DFT results

Ba2LaNbO6 [C2/m, #12]
functional: AM05
softest optical mode frequency at q = 0 (negative if unstable): 62.48 cm-1

K2AgYI6 [R3, #146]
functional: PET-MAD-S 1.6 (machine-learned potential)
softest optical mode frequency at q = 0 (negative if unstable): 21.56 cm-1

Rb2BaPtO4 [I-4m2, #119]
functional: r²SCAN
softest optical mode frequency at q = 0 (negative if unstable): 56.54 cm-1

Y5Si [C2/m, #12]
functional: PET-OMat-S (machine-learned potential)
softest optical mode frequency at q = 0 (negative if unstable): 39.31 cm-1

TaWS2Se2 [P3m1, #156], +2% biaxial strain in the (0001) plane
functional: r2SCAN+D3(BJ)
softest optical mode frequency at q = 0 (negative if unstable): 20.40 cm-1

zinc-blende CdTe [F-43m, #216], +2.25% shear strain between [001] and [110]
functional: r²SCAN
softest optical mode frequency at q = 0 (negative if unstable): 135.4 cm-1

thortveitite (Sc2Si2O7) [C2/m, #12], -1.2% biaxial strain in the (001) plane
functional: r²SCAN
softest optical mode frequency at q = 0 (negative if unstable): 140.4 cm-1
average high-frequency dielectric constant: 3.334
n_avg (long-wavelength limit, mean over directions): 1.826
measured: unstrained Sc2Si2O7 (C2/m): refractive index 1.803 (at 589 nm, greatest principal value)

MgHg4S4Se [R3m], +0.8% biaxial strain in the (0001) plane
functional: CHGNet 0.3.0 (machine-learned potential)
softest optical mode frequency at q = 0 (negative if unstable): 13.54 cm-1

PdCu2 [C2/m, #12]
functional: EAM (force field)
softest optical mode frequency at q = 0 (negative if unstable): 103.6 cm-1

Cu3Mn [R-3m, #166]
functional: PET-OMat-S (machine-learned potential)
remark: not the ground state
softest optical mode frequency at q = 0 (negative if unstable): -36.78 cm-1

Ta2Cu [I4/mmm, #139]
functional: PBEsol
softest optical mode frequency at q = 0 (negative if unstable): 96.45 cm-1

Na2SrSnI6 [R3, #146]
functional: PBEsol
softest optical mode frequency at q = 0 (negative if unstable): 29.07 cm-1
average high-frequency dielectric constant: 4.398
n_avg (long-wavelength limit, mean over directions): 2.097
birefringence Δn (ne − no): 0.012

ordered Mg0.4Zn0.6O [I-4m2, #119]
functional: PBEsol
remark: doubtful: two programs disagree under PBEsol
softest optical mode frequency at q = 0 (negative if unstable): 75.68 cm-1

ordered CdSn0.5Si0.5P2 [I-4, #82]
functional: PBEsol
softest optical mode frequency at q = 0 (negative if unstable): 59.58 cm-1

Pb3Sn2SeTe4 [I4mm], +2.4% uniaxial strain along [100], other dimensions held
functional: PBEsol
softest optical mode frequency at q = 0 (negative if unstable): -41.52 cm-1

Y3ZnAl3Si2 [P-62m, #189]
functional: HSE06
softest optical mode frequency at q = 0 (negative if unstable): 119.2 cm-1

RuCo5 [Cmmm, #65]
functional: r²SCAN
softest optical mode frequency at q = 0 (negative if unstable): 153.1 cm-1

CuAl2SeTe3 [P1, #1]
functional: MACE-MPA-0 (machine-learned potential)
softest optical mode frequency at q = 0 (negative if unstable): 54.64 cm-1

C15 TaV2, -0.8% biaxial strain in the (111) plane
functional: PBEsol
softest optical mode frequency at q = 0 (negative if unstable): 156.5 cm-1

Pd5In [R32, #155]
functional: PET-MAD-S 1.6 (machine-learned potential)
softest optical mode frequency at q = 0 (negative if unstable): 72.21 cm-1

BaMgAg2Te2F2 [P4mm, #99]
functional: PBEsol
softest optical mode frequency at q = 0 (negative if unstable): -157.5 cm-1

ordered Ba0.5Sr1.5CoPdN [Fmmm, #69]
functional: PBEsol
softest optical mode frequency at q = 0 (negative if unstable): -34.14 cm-1

Ga4C3 [R-3m, #166]
functional: HSE06
softest optical mode frequency at q = 0 (negative if unstable): 101.5 cm-1

MoP [P-6m2], +2.4% uniaxial strain along [1-100], other dimensions held
functional: r²SCAN
softest optical mode frequency at q = 0 (negative if unstable): 379.1 cm-1